First-principles data

compound & symmetry & method & result \\
\hline
Th3P4-type trihafnium tetranitride & - & r2SCAN0 & conventional cell volume (28 atoms) 299.3 Å³; volume per atom 10.69 Å³ \\
cesium thallium bromide Cs$_{2}$TlBr$_{3}$ & Immm, orthorhombic & DFT-PBEsol & conventional cell volume (Z = 2) 509.1 Å³; volume per atom 42.43 Å³ \\
intermetallic AuLi$_{3}$ & Fm-3m, cubic & DFT-PBE & conventional cell volume 252.6 Å³; number of atoms in the cell 16; volume per atom 15.79 Å³ \\
intermetallic Co$_{3}$Ag & P-6m2, hexagonal & MACE-MPA-0 (machine-learned potential) & conventional cell volume (4 atoms) 51.40 Å³; volume per atom 12.85 Å³ \\
YScSbAsO$_{8}$ & I-4m2, tetragonal & MACE-MPA-0 (machine-learned potential) & conventional cell volume 324.9 Å³; number of formula units Z 2 \\
intermetallic Co$_{4}$PtPd$_{2}$Ni$_{3}$ & P4mm, tetragonal & PET-OMat-S (machine-learned potential) & conventional cell volume 123.6 Å³; number of atoms in the cell 10 \\
BZO & P2$_{1}$/m, monoclinic & DFT-PBEsol & conventional cell volume (10 atoms) 215.0 Å³ \\
TaTi2N3 & Amm2 & PET-OMAD-S (machine-learned potential) & conventional cell volume 118.6 Å³; number of atoms in the cell 12 \\
potassium sodium telluride KNaTe & F-43m, cubic & PBE+D3 & conventional cell volume (12 atoms) 474.5 Å³ \\
intermetallic Mg$_{6}$CdAl & P4/mmm, tetragonal & DFT-PBEsol & conventional cell volume 167.6 Å³; number of atoms in the cell 8; volume per atom 20.95 Å³ \\
potassium calcium scandium fluoride KCaScF$_{6}$ & P-6, hexagonal & DFT-PBEsol & conventional cell volume 108.9 Å³; number of formula units Z 1; volume per atom 12.10 Å³ \\
ScAgZrS4 & Imma & DFT-r2SCAN & conventional cell volume 618.7 Å³; number of formula units Z 4 \\
Ba6AlSbAs & P-6 & DFT-r2SCAN & conventional cell volume 369.8 Å³; number of atoms in the cell 9; volume per atom 41.09 Å³ \\
intermetallic CoCu$_{4}$Al$_{5}$ & C2/m, monoclinic & HISS & conventional cell volume 268.1 Å³; number of formula units Z 2 \\
tungsten manganese silicide W$_{4}$MnSi$_{2}$ & C2, monoclinic & DFT-r2SCAN & conventional cell volume 786.8 Å³; number of formula units Z 8 \\
WTiO4 & P2/c & DFT-PBE & conventional cell volume (Z = 2) 130.8 Å³ \\